Formula	Symmetry	Theory	Unit-cell volume (Z = 2) [Å³]	Volume per atom [Å³]
TiNb5Fe4Pd2	I4/mmm	DFT-r2SCAN	348.0	14.50